Q: What does DFT (r2SCAN) give for Sc9Ga3O2 (P-3m1)?
A: The unit cell volume (14 atoms) is 248.9 Å³ and the volume per atom is 17.78 Å³.